Calculated properties

V5Cr2B12 in Immm was studied in r²SCAN, where its total magnetic moment per atom equals 0.00 μB/atom.
Within r²SCAN, Ti5CN4 in I4/m is found to have a total magnetic moment per atom of 0.00 μB/atom.
Within WC, GaRh₂U₂ in P4/mbm, #127 is found to have a total magnetic moment per atom of 0.48 μB/atom.
Within r²SCAN, AgAuNi₂ in Fm-3m, #225 (on the lattice of Ni2AuSn) is found to have a total magnetic moment per atom of 0.21 μB/atom.